Task: estimate the r²SCAN shifted to the HSE06 gap result for Na4DyPu3S8 (R-3m) (remark: 4f levels left out).
Answer: calculated optical absorption onset relative to E$_{g}$ 0.01 eV, direct absorption onset at α = 10 μm⁻¹ 2.90 eV, α$_{dir}$(589 nm) 0.00 per μm and maximum theoretical PV efficiency for a 0.5-micrometer-thick absorber (direct absorption only) 15.7 %

Q: What does r²SCAN+rVV10 give for Tl$_{2}$Hg$_{3}$Te$_{4}$ (C2/c)?
A: The theoretical density is 8.72 g/cm3, the energy relative to competing phases is -18 meV per atom and the crystal binding energy relative to isolated atoms is 2.12 eV/atom.

Q: What does OFR2 give for V$_{3}$Nb$_{3}$Ge$_{2}$Si (P$\bar{6}$2m) (AFM, alternating (0001) planes)?
A: The calculated band-gap energy is 0.00 eV.

Q: What does r2SCAN give for Y2Rh3CuGe4 (P-4m2)?
A: The single-crystal elastic constant C11 is 184 GPa, the single-crystal elastic constant C12 is 90.5 GPa, the single-crystal elastic constant C13 is 134 GPa, the single-crystal elastic constant C33 is 179 GPa, the single-crystal elastic constant C44 is 45.3 GPa and the single-crystal elastic constant C66 is 17.8 GPa.

Q: What does r2SCAN give for CaBiS$_{2}$Br (C2/m) (+3% biaxial (010) strain at constant perpendicular cell length)?
A: The average nearest-neighbor distance is 2.719 Å, the shortest bond length from Br to its first coordination sphere is 2.869 Å and the longest center-to-vertex distance in the Br coordination polyhedron is 2.869 Å.

Task: estimate the r²SCAN+rVV10 result for Ba$_{5}$SrSb$_{4}$ (C2/m).
Answer: average volume per atom 43.3 A^3/atom

Task: estimate the r2SCAN result for V$_{4}$ZnGeN$_{2}$ (P$\bar{6}$m2).
Answer: V$_{zz}$ at the Zn nucleus -9.07 ×10²¹ V/m², zinc electric field gradient (EFG) asymmetry parameter 0.00, magnitude of the Zn quadrupole coupling constant 26.8 MHz, highest NQR transition frequency for Zn 8.03 MHz, V$_{zz}$ at the Ge nucleus -18.6 ×10²¹ V/m² and germanium electric field gradient (EFG) asymmetry parameter 0.00

Q: What does r²SCAN+rVV10 give for MgSbO$_{2}$F (P2$_{1}$/m) (-1% [001] uniaxial strain)?
A: The wavenumber of the lowest-lying optical phonon at the Brillouin zone centre (negative if imaginary) is 83.52 cm^-1.